Simulation summary

Calculations on rhombohedral Fe [R-3m, No. 166] with EAM (force field) yield a volume of the unit cell (hexagonal axes, 9 atoms) of 110.7 Å³.
Calculations on cubic MgY3N [Pm-3m, No. 221] with optB86b-vdW yield a conventional cell volume of 113.7 Å³ and a number of atoms in the cell of 5.
Calculations on ZrTiPd2Cu2In2 [P-4m2] with LDA yield a unit cell volume of 125.5 Å³, a number of atoms in the cell of 8 and a volume per atom of 15.69 Å³.
With revPBE+D3(BJ), we obtain for cubic Ca3BaO [Pm-3m, No. 221] a unit-cell volume (5 atoms) of 146.7 Å³ and a volume per atom of 29.34 Å³.
Calculations on orthorhombic SrMnTiSe4 [Imma, No. 74] with PBEsol yield a volume of the conventional unit cell of 700.5 Å³, a number of atoms in the cell of 28 and a volume per atom of 25.02 Å³.
Calculations on Pt2Ag5H4 [P4/mmm] with r²SCAN+D4 yield a cell volume of 137.9 Å³, a number of atoms in the cell of 11 and a volume per atom of 12.54 Å³.
Calculations on Rb2MgCdF6 [Fm-3m] with SevenNet-l3i5+D3(BJ) (machine-learned potential) yield a unit cell volume of 621.4 Å³ and a number of formula units Z of 4.
With r²SCAN+U, we obtain for Cr3W2O10 [P42nm] a cell volume V of 315.3 Å³, a number of formula units Z of 2 and a volume per atom of 10.51 Å³.